DFT results

Crystal & Space group & Method & Remark & Result \\
\hline
Fe2TiSi & Fm-3m & r²SCAN & - & magnetic moment 0.00 μB/formula unit \\
Mo5B3 & I4/mcm & r²SCAN & - & magnetic moment 0.00 μB per formula unit \\
FePtPd & Imm2, No. 44 & GGA-PBE & - & total magnetic moment per formula unit 3.66 μB \\
CuPtCl4 & Pbam & r2SCAN+rVV10 & - & net magnetic moment 0.00 μB/formula unit \\
PtI2 & R-3 & r2SCAN+D4 & - & magnetic moment per formula unit 0.00 μB \\
PtGeSe & Pca21 & r2SCAN+rVV10 & - & magnetic moment per formula unit 0.00 μB \\
ZrMoAl & Imma, No. 74 & r²SCAN & - & net magnetic moment 0.00 μB/formula unit \\
ZnGa₁₄GeN₁₆ & P4̄m2, No. 115 & HSEsol & - & magnetic moment per formula unit 0.00 μB \\
K₄MgCr₃O₁₂ & P3̄, No. 147 & r²SCAN & - & magnetic moment 0.00 μB per formula unit \\
CsHgF & P4/nmm, No. 129 & HSE & - & total spin moment 0.00 μB/formula unit \\
LuScSe₂ & P4/mmm, No. 123 & r²SCAN & - & total magnetic moment 0.00 μB per formula unit \\
LaOs4Sb12 & Im-3 & GGA-PBE & - & total magnetic moment per formula unit 0.00 Bohr magnetons \\
Zr2Pd9Hg & P4/mmm & r²SCAN & - & magnetic moment 0.00 μB/formula unit \\
Sr4La4Al7ReO24 & P-43m & r²SCAN & - & total magnetic moment 0.00 μB per formula unit \\
ScIr2Ga & Fm-3m & r2SCAN+rVV10 & - & total magnetic moment per formula unit 0.00 μB \\
MgHfIr₂ & P4/mmm, No. 123 & r²SCAN & - & magnetic moment 0.00 μB/formula unit \\
cubic sodium magnesium trifluoride & - & r2SCAN+rVV10 & - & total magnetic moment 0.00 μB/formula unit \\
Sr3NiN2O & P4/mmm & EV93 & - & magnetic moment 0.00 μB/formula unit \\
Fe₅Sn₃ & Cmcm, No. 63 & r²SCAN & - & total spin moment per formula unit 12.22 μB \\
MgTa₃Ru₂Pt₂ & P4/nmm, No. 129 & GGA-PBE & - & net moment per formula unit 0.00 μB \\
NiFeGaO₄ & Imma, No. 74 & r2SCAN+U & - & magnetic moment per formula unit 3.00 μB \\
CsNbOS₂ & P4mm, No. 99 & GGA-PBE & - & total magnetic moment per formula unit 0.00 μB \\
CsScS₂ & C2/c, No. 15 & r²SCAN & - & magnetic moment 0.00 μB per formula unit \\
Ag4Au5Mn & P2/m & r²SCAN & not the ground state & magnetic moment 4.45 μB/formula unit \\
Li₃Mn₂FeO₆ & C2/m, No. 12 & r2SCAN+U & - & magnetic moment 0.00 μB per formula unit \\
RaAl₂Se₄ & I422, No. 97 & HSEsol & - & total magnetic moment 0.00 μB per formula unit \\
TiSiB & Pnma, No. 62 & r²SCAN & - & net moment 0.00 μB/formula unit \\
RbNaRhF6 & P312 & HISS & another spin order may be lower & total magnetic moment 1.00 μB per formula unit \\
Lu₂Ir₂Te & R3̄m, No. 166 & r²SCAN & - & magnetic moment 0.00 μB per formula unit \\
Ga₃Al₅O₁₂ & R3c, No. 161 & r²SCAN & - & net magnetic moment 0.00 μB/formula unit \\
RbSrI₃ & R3̄c, No. 167 & r2SCAN+rVV10 & - & total magnetic moment 0.00 μB per formula unit \\
Co₃PbN & Pm3̄m, No. 221 & r²SCAN & another spin order may be lower & magnetic moment 4.18 μB/formula unit \\